Computed values

layered hexagonal MgMoN2, Mg antisite on the Mo site
functional: the study of a defect in HSE06 (in r2SCAN's lattice)
HSE06 ionization energy of the deepest defect level, measured from the nearer band edge: 0.20 eV